Calculated properties

Compound; Space group; System; Method; Remark; Result
1T-SnSeS; -; -; HSE06 with spin–orbit coupling; -; "undoped Seebeck coefficient (a, 900 K) -504 μV/K; undoped Seebeck coefficient (c, 900 K) -567 μV/K"
Sc6Ge2As3Te; No. 12; -; r2SCAN; -; mean interband ε2 from 800 to 2500 nm 17
K3BN2; No. 167; -; r2SCAN; -; "mean Bader basin volume (K) 20.5 Å³; mean Bader basin volume (B) 3.8 Å³; mean Bader basin volume (N) 24.7 Å³"
YSb3S6; P21/m; (001) surface; r2SCAN; -; surface energy 0.1 J/m²
Ti2PdPtGa2; P-6m2; -; r2SCAN; -; "nearest neighbours (Pd–Ga) 2.52 Å; nearest neighbours (Pt–Ga) 2.52 Å; nearest neighbours (Ti–Ti) 2.71 Å"
Rb2Cu2HfS4; C222; +3% uniaxial strain along [001]; HSE06; without LO-TO splitting; highest zone-center phonon frequency 389 cm⁻¹
SrAl2Se4; Cccm; Ge substituting for Al, 1 in 16; r2SCAN; -; "lattice constant a 6.252 Å; lattice constant b 11.03 Å; lattice constant c 11.06 Å; mean distance from the doped site to its 4 nearest neighbours 2.529 Å; change in volume per atom 0.421 %"
Tl2Hg3Se4; C2/c; -; r2SCAN+rVV10; -; mean electron effective mass 0.23 electron masses
NiCu5Zn; No. 8; -; r2SCAN; -; "nearest neighbours (Cu–Cu) 2.48 Å; nearest neighbours (Ni–Cu) 2.50 Å; nearest neighbours (Ni–Zn) 2.50 Å"
ScRuGa; No. 74; -; PBEsol; -; lowest optical phonon at the zone centre (negative if imaginary) 50.79 cm⁻¹
WC-type MoN; P-6m2; -; r2SCAN+rVV10; -; "width of the hyperbolic range of photon energy 0.00 eV; chroma C* 18; lightness L* 71; redness a* 13; yellowness b* 13; least plasma energy over polarisations 7.41 eV"
CsMo6Se7; R-3; -; r2SCAN; -; resistivity times mean free path along worst axis 335 ×10⁻¹⁶ Ω m²
Mo2FeCoIr4; Pmmm; 2 + 2 superlattice; rVV10; doubtful: it includes the strain energy of another functional's geometry; formation energy -0.1 eV per atom
Li2Mg3Si2; No. 166; (01-15)-oriented surface; r2SCAN; -; surface energy 0.8 J/m²
CdPt5As; P4/mmm; on the lattice of CdPt5P; r2SCAN; -; lowest optical phonon at the zone centre (negative if imaginary) 73.11 cm⁻¹
Pd6Au3Al; No. 11; -; HSE06; -; calculated band gap 0.0 eV